{"compound": "orthorhombic intermetallic SrAg2", "space_group": "Imma", "method": "r2SCAN meta-GGA", "conventional cell volume (Z = 4) [Å³]": 306.2, "volume per atom [Å³]": 25.52}
{"compound": "monoclinic In2SiO5", "space_group": "P21/c", "method": "r2SCAN meta-GGA", "conventional cell volume [Å³]": 370.9, "number of atoms in the cell": 32, "volume per atom [Å³]": 11.59}
{"compound": "monoclinic silver lead indium sulfide AgPbInS3", "space_group": "Cm", "method": "HISS+SOC", "conventional cell volume [Å³]": 324.0, "number of formula units Z": 2}
{"compound": "cubic strontium zirconium titanium oxide Sr2ZrTiO6", "space_group": "Fm-3m", "method": "GGA-PBEsol", "conventional cell volume (40 atoms) [Å³]": 516.6}
{"compound": "Sn2S3", "space_group": "C2/m", "method": "GGA-PBEsol", "conventional cell volume [Å³]": 475.7, "number of atoms in the cell": 20}
{"compound": "monoclinic LiB2N2H11", "space_group": "P21/c", "method": "r2SCAN+rVV10", "conventional cell volume (Z = 4) [Å³]": 480.6}
{"compound": "tetragonal intermetallic Zr5NiIn2", "space_group": "I4/mcm", "method": "r2SCAN+rVV10", "conventional cell volume [Å³]": 674.2, "number of formula units Z": 4, "volume per atom [Å³]": 21.07}
{"compound": "rhombohedral cesium barium bromide CsBaBr3", "space_group": "R3c", "method": "HSEsol", "conventional cell volume (hexagonal axes, 30 atoms) [Å³]": 1366, "volume per atom [Å³]": 45.54}
{"compound": "rhombohedral francium lead fluoride FrPbF3", "space_group": "R3c", "method": "r2SCAN meta-GGA", "conventional cell volume (hexagonal axes, 30 atoms) [Å³]": 680.7}
{"compound": "TlAgF6", "space_group": "P-1", "method": "r2SCAN meta-GGA", "conventional cell volume (8 atoms) [Å³]": 108.7}
{"compound": "tetragonal iron aluminum silicide Fe6AlSi", "space_group": "P4/mmm", "method": "r2SCAN meta-GGA", "conventional cell volume [Å³]": 93.84, "number of atoms in the cell": 8}
{"compound": "orthorhombic sodium aluminum phosphide Na3AlP2", "space_group": "Ibam", "method": "r2SCAN meta-GGA", "conventional cell volume [Å³]": 535.2, "number of formula units Z": 4}